Calculated properties

BaZn4O5 in I-4
functional: r2SCAN
net magnetic moment: 0.0 μB/atom

TbFeO3 in Pnma
functional: HSE06+D3
remark: in its own antiferromagnetic order; 4f moments left out
net magnetic moment: 0.0 μB/atom

Cs2NaCrAs2 in Ibam
functional: r2SCAN+rVV10
net magnetic moment: 0.5 μB/atom

CuSnF6 in P-1, -4.5% [010] uniaxial strain, lateral dimensions fixed
functional: HSE06
net magnetic moment: 0.1 μB/atom

RbMnP3O9 in Pnma
functional: r2SCAN+U
net magnetic moment: 0.0 μB/atom

V3MnGa2C2 in P-3m1, 17% unlike-species pairs, P-3m1 ordering
functional: r2SCAN
net magnetic moment: 0.4 μB/atom

RbZnCrF6 in P312
functional: PBEsol+SOC
net magnetic moment: 0.3 μB/atom

K2BaMnV2O8 in P-3m1, ε_biax = -2% in the (11-20) plane
functional: EV93
net magnetic moment: 0.4 μB/atom